Simulation summary

When TiTaRu4 (space group F-43m) is calculated with MACE-MPA-0 (machine-learned potential), the unit-cell volume (24 atoms) is 369.9 Å³.
We ran r²SCAN on CuAl2-type iron digermanide and found that its unit cell volume (12 atoms) is 171.8 Å³ and its volume per atom is 14.32 Å³.
When MoIrPd (space group P2/m) is calculated with r²SCAN, the conventional cell volume (12 atoms) is 177.7 Å³.
We ran PET-OMat-S (machine-learned potential) on orthorhombic NiFeB2 (space group Pmn21) (remark: doubtful: it relaxed to a cell whose proportions differ from the given one's by over 8%) and found that its unit cell volume is 63.44 Å³, its number of formula units Z is 2 and its volume per atom is 7.930 Å³.
When tetragonal ordered Mg0.25Zn0.25Hg0.5Te (space group I-42m) is calculated with HSE06, the cell volume V is 532.1 Å³, the number of atoms in the cell is 16 and the volume per atom is 33.25 Å³.
We ran MACE-MPA-0 (machine-learned potential) on tetragonal ordered Al0.375In0.25Ga0.375N (space group P-4) and found that its unit cell volume (16 atoms) is 195.3 Å³.
We ran HSE06+D3 on triclinic SO3I2Cl (space group P-1) and found that its volume of the unit cell (14 atoms) is 315.1 Å³ and its volume per atom is 22.51 Å³.
We ran PBEsol on triclinic La4GeP2Se (space group P-1) and found that its conventional cell volume is 440.6 Å³ and its number of formula units Z is 2.